Simulation summary

compound & space group & lab value & method & result \\
\hline
cubic SrSnO3 & Pm-3m, cubic & - & r2SCAN meta-GGA & absolute Raman efficiency of the dominant peak 0 ×10⁻⁹ per cm per sr; Raman scattering efficiency dS/dΩ summed over all modes 0 ×10⁻⁹ per cm per sr; mean ε∞ 3.87 \\
rock salt BaTe & Fm-3m, cubic & electronic permittivity = 5.66 (rock-salt) & r²SCAN+rVV10 and r²SCAN & absolute Raman efficiency of the dominant peak 0 ×10⁻⁹ per cm per sr; Raman scattering efficiency dS/dΩ summed over all modes 0 ×10⁻⁹ per cm per sr; mean ε∞ 5.38 \\
Ni3ZnC & Pm-3m & - & r2SCAN meta-GGA & absolute Raman efficiency of the dominant peak 0 ×10⁻⁹ per cm per sr; Raman scattering efficiency dS/dΩ summed over all modes 0 ×10⁻⁹ per cm per sr \\